Simulation summary

1. silver zinc indium sulfide Ag2ZnIn2S5 (Cm, no. 8): AMSET without the carriers' screening of phonons (r2SCAN's bands fitted to HSE06's, with spin-orbit coupling) ratio of POP to total scattering rate for holes in the pristine crystal at T = 900 K 90 %, p-type power factor anisotropy at 900 K (AMSET, best-axis peak over worst-axis value at the same doping) 36.8, (S²σ)_max for hole doping along the highest-PF axis (AMSET, T = 900 K) 11.1 μW/(cm K²), AMSET-predicted p-type electrical conductivity at a carrier density of 10¹⁹ cm⁻³ and T = 900 K 7 S/cm, hole drift mobility μ computed using AMSET at a carrier density of 10¹⁹ cm⁻³ and 900 K 4 cm²/Vs